First-principles data

r2SCAN + spin-orbit coupling run on Cr3Ir5 (Cmmm, No. 65) finished: magnetic anisotropy constant = 0.97 MJ/m³, magnetic anisotropy energy = 0.22 meV per magnetic atom, spin magnetisation = 0.08 T